monoclinic PtSc6Ge2Se3 [C2/m] was studied in DFT-r2SCAN, where its number of 3d electrons per scandium atom in filled states equals 1.8, its centroid of the occupied Sc 3d PDOS (EF = 0) equals -2.64 eV, its number of 5d electrons per platinum atom in filled states equals 9.1, its centroid of the occupied Pt 5d PDOS (EF = 0) equals -3.68 eV, its number of 4s electrons per germanium atom in filled states equals 1.5 and its centroid of the occupied Ge 4s PDOS (EF = 0) equals -8.44 eV.
Within DFT-r2SCAN, YRh2Pd3 [Cmmm] is found to have a number of 4d electrons per yttrium atom in filled states of 1.8, a centroid of the occupied Y 4d PDOS (EF = 0) of -2.56 eV, a number of 4d electrons per palladium atom in filled states of 9.2, a centroid of the occupied Pd 4d PDOS (EF = 0) of -3.15 eV, a number of 4d electrons per rhodium atom in filled states of 8.3 and a centroid of the occupied Rh 4d PDOS (EF = 0) of -2.35 eV.
Within DFT-r2SCAN, La3AuGa3 [C2/m] is found to have a number of 4s electrons per gallium atom in filled states of 1.2, a centroid of the occupied Ga 4s PDOS (EF = 0) of -6.02 eV, a number of 4p electrons per gallium atom in filled states of 2.2 and a centroid of the occupied Ga 4p PDOS (EF = 0) of -1.69 eV.
Mg2Au3Zn5 [Cmc21] was studied in DFT-r2SCAN, where its number of 5d electrons per gold atom in filled states equals 9.8, its centroid of the occupied Au 5d PDOS (EF = 0) equals -5.28 eV, its number of 3d electrons per zinc atom in filled states equals 10 and its centroid of the occupied Zn 3d PDOS (EF = 0) equals -7.68 eV.
tetragonal Ga4Au3Sr [P4/mmm] was studied in DFT-r2SCAN, where its number of 5d electrons per gold atom in filled states equals 9.6, its centroid of the occupied Au 5d PDOS (EF = 0) equals -5.26 eV, its number of 4s electrons per gallium atom in filled states equals 1.3, its centroid of the occupied Ga 4s PDOS (EF = 0) equals -6.19 eV, its number of 4p electrons per gallium atom in filled states equals 2.2 and its centroid of the occupied Ga 4p PDOS (EF = 0) equals -3.67 eV.
tetragonal CrCu2O4 [I41/amd] was studied in r²SCAN+U, where its number of 3d electrons per copper atom in filled states equals 9.2, its occupied Cu 3d band centre relative to the VBM equals -4.61 eV, its number of 3d electrons per chromium atom in filled states equals 4.0, its occupied Cr 3d band centre relative to the VBM equals -4.28 eV, its number of 2p electrons per oxygen atom in filled states equals 5.0 and its occupied O 2p band centre relative to the VBM equals -4.65 eV.
orthorhombic SnIn3 [Immm] was studied in DFT-r2SCAN, where its number of 5p electrons per tin atom in filled states equals 2.3 and its centroid of the occupied Sn 5p PDOS (EF = 0) equals -3.06 eV.
tetragonal GaIn4Ag3La2 [P-4m2] was studied in DFT-r2SCAN, where its number of 5s electrons per indium atom in filled states equals 1.2, its centroid of the occupied In 5s PDOS (EF = 0) equals -5.75 eV, its number of 5p electrons per indium atom in filled states equals 2.3, its centroid of the occupied In 5p PDOS (EF = 0) equals -2.50 eV, its number of 4s electrons per gallium atom in filled states equals 1.1 and its centroid of the occupied Ga 4s PDOS (EF = 0) equals -6.52 eV.